Computed values

| Crystal | Symmetry | Theory | Result |
|---|---|---|---|
| ordered Na₂S₀.₅Se₀.₅ | R3̄m, No. 166 | DFT (PBEsol) | unit cell volume (hexagonal axes) 437.9 Å³; number of atoms in the cell 18 |
| Ta2MoHg | Fm-3m | DFT-LDA | unit cell volume (16 atoms) 273.1 Å³ |
| Na3MnSc3Se8 | R-3m | r2SCAN meta-GGA | unit cell volume (hexagonal axes) 1073 Å³; number of atoms in the cell 45 |
| Be₃Ge₂SiAs₆ | I4̄2d, No. 122 | r²SCAN+rVV10 | unit cell volume 927.4 Å³; number of atoms in the cell 48 |
| silicon monosulfide | Pnma, No. 62 | rev-vdW-DF2 | unit cell volume (Z = 4) 144.5 Å³; volume per atom 18.06 Å³ |
| Cu₃Ga₃Se₄Br₄ | I222, No. 23 | r²SCAN+D4 | unit cell volume (28 atoms) 682.4 Å³; volume per atom 24.37 Å³ |
| Hf₂Au | I4/mmm, No. 139 | SevenNet-l3i5 (machine-learned potential) | unit cell volume (6 atoms) 123.8 Å³ |
| CaHfIr₂Al | I4̄m2, No. 119 | SOGGA11 | unit cell volume 206.2 Å³; number of formula units Z 2; volume per atom 20.62 Å³ |